Simulation summary

| Formula | Symmetry | System | Theory | Remark | Result |
|---|---|---|---|---|---|
| K8In11 intermetallic | R-3c | - | r²SCAN | - | average K Bader charge 0.74 e; average In Bader charge -0.54 e |
| V3Mo3Ge2 (vanadium molybdenum germanide) | R32 | - | r²SCAN | - | mean Bader basin volume V_Bader of V 10.5 Å^3; mean Bader basin volume V_Bader of Mo 16.1 Å^3; mean Bader basin volume V_Bader of Ge 16.4 Å^3 |
| strontium dibromide (SrBr2) | Pnma | - | r²SCAN+rVV10 | - | computed lowest direct bandgap 5.08 eV |
| CsRbO2 (cesium rubidium oxide) | C2221 | C2 order with 75% unlike pairs | DD-r²SCANH | - | computed band-gap energy 4.84 eV |
| CsRb4KSb2 (cesium rubidium potassium antimonide) | P-6m2 | - | r²SCAN+rVV10 | - | E(VB) − E(VB−1) 0.28 eV |
| 2H-tungsten(IV) selenide | P63/mmc | tungsten-site aluminum (Al_W) | DD-RSH-CAM | further charges may be stable | ZPL energy for electron capture by the 0 charge state 0.95 eV; lattice relaxation energy for electron capture by the 0 charge state 0.06 eV; luminescence peak if a centre of charge 0 captures an electron radiatively 0.89 eV; FWHM at 300 K of the luminescence from electron capture by a centre of charge 0 0.13 eV |
| MnTiO4 (manganese titanium oxide) | I-4m2 | - | r²SCAN+U shifted to the HSE06 gap | - | refractive index n (λ → ∞) 2.62; optical permittivity ε_opt 6.86; refractive index n (λ = 589 nm) 3.01; double refraction at long wavelengths 0.265; Δn(589 nm) 0.629; optical absorption edge at 1 μm⁻¹ (direct transitions only) 1.84 eV |
| TiNiAuAl intermetallic | F-43m | - | r²SCAN | - | ε2 at 3 eV excluding the intraband (Drude) term 17; ε2 at 5 eV excluding the intraband (Drude) term 8.8 |
| AgCu2NbSe4 (silver copper niobium selenide) | P-42m | - | r²SCAN+rVV10 | - | principal component of the electric field gradient at the silver site -4.89 ×10²¹ V/m²; EFG asymmetry (Ag) 0.00; principal component of the electric field gradient at the copper site -1.46 ×10²¹ V/m²; EFG asymmetry (Cu) 0.23; magnitude of CQ(Cu) 7.74 MHz; highest Cu NQR frequency 3.90 MHz |
| Y3RuSn3Ge2 (yttrium ruthenium tin germanide) | P-62m | -1.5% uniaxial strain along [1-100] | r²SCAN | - | cell parameter a 7.428 Å; unit cell dimension c 4.184 Å; ρ 7.050 g cm⁻³; mean nearest-neighbour (NN) spacing 2.879 Å; shortest Y nearest-neighbour distance 2.977 Å; maximum distance from Y to its first-shell neighbors 3.534 Å |
| AlIrO4 | Cmmm | - | r²SCAN | - | site-averaged Ir spin moment (incl. induced contributions) 1.39 μB |
| GaCr5Se8 (gallium chromium selenide) | F-43m | - | r²SCAN | - | saturation magnetisation μ_0M_s 0.66 T; spin polarization P at the Fermi energy 67 % |
| CNSi2Ti4 | P-3m1 | - | LDA | - | DOS within ~0.2 eV of EF 0.393 states/eV per atom |
| RbLi2BiI6 (rubidium lithium bismuth iodide) | R-3 | - | r²SCAN+rVV10 | - | EFG asymmetry (Bi) 0.00; magnitude of CQ(Bi) 9.75 MHz; highest Bi NQR frequency 1.63 MHz; principal component of the electric field gradient at the iodine site 31.2 ×10²¹ V/m²; EFG asymmetry (I) 0.09; magnitude of CQ(I) 520 MHz |
| BBr12Sc7 | R-3 | - | r²SCAN+rVV10 | - | energy separation to the next valence band of the same spin 0.11 eV |
| Ti4PbN2 (titanium lead nitride) | Cmcm | - | r²SCAN | - | volume per atom 13.6 Å³ per atom |
| U2(C2O4)F6·2H2O | C2/c | - | r²SCAN+U | - | bulk modulus K 53 GPa |
| Ba2HfTiN4 (barium hafnium titanium nitride) | P4mm | - | r²SCAN | - | vibrational contribution to the free energy at 50 K 56 meV atom⁻¹; vibrational contribution to the free energy at 100 K 53 meV atom⁻¹; vibrational contribution to the free energy at 200 K 40 meV atom⁻¹; vibrational contribution to the free energy at 298 K 18 meV atom⁻¹; vibrational contribution to the free energy at 600 K -86 meV atom⁻¹; vibrational contribution to the free energy at 1000 K -281 meV atom⁻¹ |
| YZrIr4 | F-43m | - | r²SCAN | metallic, and in good metals electrons carry most of the heat | K/μ 2.13; longitudinal acoustic velocity 5.05 km s⁻¹; shear wave velocity 2.71 km s⁻¹; average sound speed v_avg 3.03 km s⁻¹; Debye temperature θD 349 K; κL,min 0.87 W m⁻¹ K⁻¹ |
| NaCl-type TbAs(100)/tetragonal SnO(001) | - | - | r²SCAN+rVV10 | - | minimum distance across the interface d_min 3.20 Å; dipole potential step across the interface 0.02 eV |
| PtZrSe3Te | Pm | on the lattice of HfZrSe3Te | LDA | - | computed band-gap energy 0.00 eV |
| BaCr on amorphous Al2O3 | - | - | r²SCAN | a learned potential made the glass | Φm,vac (separated metal slab) 2.303 eV; rigid work of separation 2.012 J m-2 |
| ZrVMo intermetallic | Imma | - | BEEF-vdW | doubtful: it includes the strain energy of another functional's geometry | ΔEf -0.11 eV/atom |
| corundum-structured Al2O3(01−12)/CuZn(110) interface | - | - | r²SCAN+rVV10 with HSE06 band edges | - | barrier height ΦBn 4.02 eV |